Simulation summary

1. L21 Co2TiAl: HSE06+D3 conventional cell volume (Z = 4) 192.6 Å³, volume per atom 12.04 Å³
2. Ga6NP3Sb2 in P3m1: DFT (PBE) volume of the conventional unit cell (Z = 1) 265.8 Å³
3. Mo3Fe3AlGe in Pm: PET-OMat-S (machine-learned potential) unit-cell volume 111.2 Å³, number of formula units Z 1, volume per atom 13.90 Å³
4. Ba4RhO6 in I4/mmm: r2SCAN meta-GGA cell volume V (Z = 2) 385.2 Å³
5. NaLaTe2 in P-3m1: AM05 unit-cell volume 139.4 Å³, number of atoms in the cell 4
6. SiHfCN in Cm: r2SCAN meta-GGA unit cell volume (Z = 4) 176.3 Å³, volume per atom 11.02 Å³
7. half-Heusler lithium zinc arsenide in F-43m: r2SCAN meta-GGA volume of the conventional unit cell 206.1 Å³, number of atoms in the cell 12
8. MnFeNi2 in I-4m2: DFT (PBE) volume of the conventional unit cell (8 atoms) 94.45 Å³
9. indium in Cmcm: r2SCAN meta-GGA unit cell volume (4 atoms) 106.6 Å³
10. AgMgZn in Cmcm: r2SCAN meta-GGA unit cell volume (24 atoms) 426.8 Å³
11. L21 Ni2TiGa: r2SCAN0 cell volume 195.7 Å³, number of atoms in the cell 16, volume per atom 12.23 Å³
12. ordered Ga0.5Al0.5N in P4/nmm: SCAN unit cell volume 70.36 Å³, number of atoms in the cell 8, volume per atom 8.795 Å³
13. Sr2AgAl in P2_1/m: r2SCAN meta-GGA cell volume 263.5 Å³, number of formula units Z 2
14. VGa in Pmma: r2SCAN meta-GGA unit cell volume 57.68 Å³, number of atoms in the cell 4
15. stannite copper cadmium tin sulfide in I-42m: DFT-LDA volume of the unit cell 323.5 Å³, number of atoms in the cell 16
16. cesium hydride in P6_3/mmc: r2SCAN meta-GGA unit-cell volume 156.9 Å³, number of atoms in the cell 4
17. YNi2 in P6_3/mmc: r2SCAN meta-GGA cell volume V (Z = 4) 181.9 Å³
18. LaNiP in I4_1md: r2SCAN meta-GGA volume of the unit cell 228.8 Å³, number of formula units Z 4
19. Rh2Cu2Sb in R-3m: r2SCAN+rVV10 unit cell volume (hexagonal axes) 214.3 Å³, number of atoms in the cell 15
20. Ni5Si in Cmmm: r2SCAN meta-GGA cell volume (12 atoms) 125.3 Å³
21. ordered Cd0.5Zn0.5O in P4/mmm: rVV10 unit cell volume (4 atoms) 50.44 Å³
22. yttrium chloride in C2/m: r2SCAN+rVV10 conventional cell volume (16 atoms) 479.4 Å³
23. LaYBiSe in Cm: HSE06 hybrid DFT cell volume (8 atoms) 237.5 Å³
24. Al2C in P-3m1: MS0 volume of the conventional unit cell 90.89 Å³, number of atoms in the cell 6, volume per atom 15.15 Å³
25. La2AgCu in P4/mmm: GAM unit cell volume 112.3 Å³, number of atoms in the cell 4
26. chromium phosphide in Pnma: r2SCAN meta-GGA volume of the conventional unit cell (8 atoms) 111.4 Å³
27. orthorhombic YTiO3: RPBE volume of the unit cell 239.6 Å³, number of atoms in the cell 20
28. In2Si4O11 in P-1: MACE-MPA-0+D3(BJ) (machine-learned potential) unit cell volume (17 atoms) 254.1 Å³
29. AgAu5Cu in Imm2: HSE06 hybrid DFT cell volume (Z = 2) 236.4 Å³
30. NaGaSeTe in P4mm: PET-OMat-S (machine-learned potential) volume of the unit cell (4 atoms) 99.67 Å³
31. In5Cl9 in R-3c: PET-OMAD-S (machine-learned potential) volume of the unit cell (hexagonal axes, 84 atoms) 2265 Å³, volume per atom 26.96 Å³
32. Ge2BiSb3S8 in C222: DFT (PBE) volume of the conventional unit cell (Z = 2) 669.5 Å³, volume per atom 23.91 Å³